Computed values

Pb(IO3)F (space group Pca21), wavelength: 1550 by at 1550 nm, r²SCAN carried to HSE06's gap by Miller's rule → maximum phase-matched d_eff at 1550 nm 5.94 pm/V, phase-matched second-harmonic figure of merit d_eff²/n³ at a fundamental wavelength of 1550 nm 4.27 pm²/V², powder SHG coefficient at 1550 nm 6.82 pm/V, maximum SHG coefficient d for parallel pump and harmonic polarizations at 1550 nm 10.85 pm/V